At the PET-OMAD-S (machine-learned potential) level, MoHfN2 (P-6m2, no. 187) shows a lowest zone-center optical phonon frequency (negative if imaginary) of 124.1 cm⁻¹.
At the r²SCAN level, K2S2O7 (Imm2, no. 44) shows a mass per unit volume of 2.36 g/cc and a cohesive energy of the solid of 4.22 eV/atom. Experiment gives K2S2O7 (monoclinic, C2/c) a density of 2.512 g/cm³.